When monolayer HfSe2 stacked on monolayer WSe2 is calculated with r2SCAN+rVV10 with HSE06 band edges, the conduction band offset ΔEc (positive if lower in WSe2) is -1.22 eV.